When F-43m aluminum arsenide (110) on a F-43m SiGe(110) substrate is calculated with r2SCAN+rVV10 (remark: not checked against measurements), the E_v(AlAs) - E_v(SiGe) is -0.90 eV and the E_c(AlAs) - E_c(SiGe) is 0.09 eV.